DFT results

With DFT-r2SCAN, we obtain for In2AlN3 (P63mc) a high-frequency dielectric constant of 6.43, a lowest optical phonon frequency at Γ of 54 cm⁻¹, a max. Gamma-point phonon frequency (incl. LO/TO splitting) of 803 cm⁻¹ and a mean wavenumber of the polar vibrational modes of 448 cm⁻¹.